{"formula": "Ca4PTe2Cl", "sg": "#139", "xc": "DFT-PBEsol", "unit-cell volume (Z = 2) [Å³]": 453.8}